DFT results

At the PBEsol level, cubic O6 Ru1 Sr2 Zr1 in Fm-3m shows a stiffness matrix element C44 of 63.86 GPa, a max. atomic spin moment ms of 1.176 μ_B, a ν_VRH of 0.290, a longitudinal sound velocity vl (polycrystalline) of 7.081 km/s, a transverse wave speed cT in a polycrystalline solid of 3.851 km/s and a ΘD (elastic) of 545.4 K.
At the MACE-MPA-0 (machine-learned potential) level, tetragonal Au1 Cu4 Y5 in P4/mmm shows a stiffness matrix element C44 of 38.38 GPa, a ν_VRH of 0.291, a longitudinal sound velocity vl (polycrystalline) of 4.164 km/s, a transverse wave speed cT in a polycrystalline solid of 2.262 km/s and a ΘD (elastic) of 268.9 K.
At the PET-OMat-S (machine-learned potential) level, rhombohedral Cu2 In2 Pd1 in R-3m shows a stiffness matrix element C44 of 16.08 GPa, a ν_VRH of 0.408, a longitudinal sound velocity vl (polycrystalline) of 3.687 km/s, a transverse wave speed cT in a polycrystalline solid of 1.456 km/s and a ΘD (elastic) of 192.2 K.
At the GFN1-xTB (tight binding) level, trigonal As6 Ga5 In1 in P3m1 shows a stiffness matrix element C44 of 20.70 GPa, a ν_VRH of 0.301, a calculated Vickers hardness (empirical relation) of 4.068 GPa, a longitudinal sound velocity vl (polycrystalline) of 4.257 km/s, a transverse wave speed cT in a polycrystalline solid of 2.271 km/s and a ΘD (elastic) of 261.2 K.
At the PET-OMAD-S (machine-learned potential) level, trigonal Li1 S2 Y1 in P-3m1 shows a stiffness matrix element C44 of 14.10 GPa, a ν_VRH of 0.264, a longitudinal sound velocity vl (polycrystalline) of 4.941 km/s, a transverse wave speed cT in a polycrystalline solid of 2.798 km/s and a ΘD (elastic) of 341.5 K.
According to MACE-MPA-0 (machine-learned potential), rhombohedral Ca2 Pd9 Sr1 in R-3m has a stiffness matrix element C44 of 35.50 GPa, a ν_VRH of 0.319, a longitudinal sound velocity vl (polycrystalline) of 4.169 km/s, a transverse wave speed cT in a polycrystalline solid of 2.151 km/s and a ΘD (elastic) of 267.4 K.
At the PBEsol level, HgGa4Sb4Te in R3m shows a stiffness matrix element C44 of 23.35 GPa, a ν_VRH of 0.275, a longitudinal sound velocity vl (polycrystalline) of 3.697 km/s, a transverse wave speed cT in a polycrystalline solid of 2.061 km/s and a ΘD (elastic) of 220.8 K.
At the rev-vdW-DF2 level, trigonal Se1 Sn3 Te2 in P-3m1 (in the unit cell of Ge3SeTe2) (remark: doubtful: differences from other cells or methods may come from unequal k-meshes, smearings or other settings) shows a stiffness matrix element C44 of 75.31 GPa.
At the SevenNet-l3i5 (machine-learned potential) level, hexagonal Al1 C1 Ta1 Zr1 in P63mc shows a stiffness matrix element C44 of 76.97 GPa and a ν_VRH of 0.291.
At the SevenNet-0 (machine-learned potential) level, tetragonal Ga1 Ge1 Si1 Y1 in P4/mmm (1:1 superlattice) shows a stiffness matrix element C44 of 21.27 GPa, a ν_VRH of 0.389, a longitudinal sound velocity vl (polycrystalline) of 3.772 km/s, a transverse wave speed cT in a polycrystalline solid of 1.609 km/s and a ΘD (elastic) of 200.5 K.
According to MACE-MPA-0 (machine-learned potential), rhombohedral Au3 Cu2 in R-3m has a stiffness matrix element C44 of 16.22 GPa, a ν_VRH of 0.410, a longitudinal sound velocity vl (polycrystalline) of 3.300 km/s, a transverse wave speed cT in a polycrystalline solid of 1.288 km/s and a ΘD (elastic) of 172.5 K.
At the SevenNet-l3i5 (machine-learned potential) level, rhombohedral Al5 Ga2 Sb7 in R3m shows a stiffness matrix element C44 of 14.90 GPa, a ν_VRH of 0.314, a calculated Vickers hardness (empirical relation) of 2.500 GPa, a longitudinal sound velocity vl (polycrystalline) of 3.712 km/s, a transverse wave speed cT in a polycrystalline solid of 1.932 km/s and a ΘD (elastic) of 206.9 K.
At the PET-OMAD-S (machine-learned potential) level, trigonal Ba1 Sn2 Sr1 Zn2 in P-3m1 shows a stiffness matrix element C44 of 27.41 GPa, a ν_VRH of 0.208, a longitudinal sound velocity vl (polycrystalline) of 3.624 km/s, a transverse wave speed cT in a polycrystalline solid of 2.201 km/s and a ΘD (elastic) of 236.6 K.
At the PET-OMAD-S (machine-learned potential) level, tetragonal Al3 Cu1 P2 Se2 in P-4m2 shows a stiffness matrix element C44 of 46.24 GPa, a ν_VRH of 0.301, a longitudinal sound velocity vl (polycrystalline) of 5.836 km/s, a transverse wave speed cT in a polycrystalline solid of 3.112 km/s and a ΘD (elastic) of 376.2 K.
At the PET-MAD-S 1.6 (machine-learned potential) level, tetragonal Ir1 Mg1 Zn2 in I4/mmm shows a stiffness matrix element C44 of 86.11 GPa, a ν_VRH of 0.296, a longitudinal sound velocity vl (polycrystalline) of 4.496 km/s, a transverse wave speed cT in a polycrystalline solid of 2.421 km/s and a ΘD (elastic) of 331.6 K.
According to PET-OMat-S (machine-learned potential), tetragonal Pd1 Sn2 Y1 in P4/nmm has a stiffness matrix element C44 of 29.63 GPa, a ν_VRH of 0.282, a longitudinal sound velocity vl (polycrystalline) of 3.671 km/s, a transverse wave speed cT in a polycrystalline solid of 2.024 km/s and a ΘD (elastic) of 234.9 K.